{"formula": "BaSrCaWO6", "sg": "Cm", "xc": "HSE06", "calculated min. direct gap [eV]": 4.50, "calculated electronic band gap Eg with SOC included [eV]": 4.48, "calculated smallest direct gap including spin–orbit coupling (SOC) [eV]": 4.48}
{"formula": "Co1 F1 Na2 O4 P1", "sg": "No. 60", "xc": "r2SCAN+U", "electron DOS mass mde [m_0]": 25, "effective density of states for electrons at room temperature [per cm³]": 3.1e+21, "gap to the next-higher conduction band in the same spin channel [eV]": 0.00, "hole density-of-states effective mass [m_0]": 24, "Nv at room temperature [per cm³]": 2.9e+21, "energy offset ΔE to the next same-spin valence band [eV]": 0.00}
{"formula": "Ge1 K4 O4", "sg": "No. 2", "xc": "r2SCAN", "effective mass of holes at 6° to the b-axis [m_0]": 6.1, "hole effective mass at 7° from the normal to the bc plane [m_0]": 11, "effective hole mass along a direction tilted 6° from the normal to the a–b plane [m_0]": 26}
{"formula": "Hf1 In2 Mn1 O6", "sg": "No. 146", "xc": "r2SCAN+U and HSE06", "largest squared electromechanical coupling factor for thickness-shear vibration [%]": 2.2, "maximum effective transverse piezoelectric stress constant of a clamped thin film [C/m2]": 0.57, "maximum energy harvesting figure of merit [GPa]": 2.6}
{"formula": "F6 Mn1 Mo1", "sg": "No. 2", "xc": "r2SCAN+U", "Néel temperature [K]": 37, "magnetic ordering temperature in the mean-field approximation [K]": 58, "asymptotic Curie temperature [K]": -23, "spin wave (SW) bandwidth WSW [meV]": 16, "maximum magnon velocity v_max [km s⁻¹]": 2.8, "smallest spin wave velocity [km s⁻¹]": 1.3}
{"formula": "Ag1 Al1 O2", "sg": "No. 194", "case": "missing oxygen atom", "xc": "r2SCAN with HSE06 band edges", "remark": "further charges may be stable", "free-to-bound emission linewidth at room temperature (electron capture in charge state +2) [eV]": 0.39}
{"formula": "PtZn/InAlAs2(001) interface", "xc": "r2SCAN", "interfacial energy σ [J/m2]": 0.64}
{"formula": "antiperovskite Ca3BiN", "case": "missing nitrogen atom", "xc": "r2SCAN with HSE06 band edges", "remark": "further charges may be stable", "(+2/+1) level relative to the valence band maximum [eV]": 0.52, "(+2/+1) level's depth below the conduction band minimum [eV]": 0.53, "(+1/0) level relative to the valence band maximum [eV]": 1.04, "(+1/0) level's depth below the conduction band minimum [eV]": 0.01}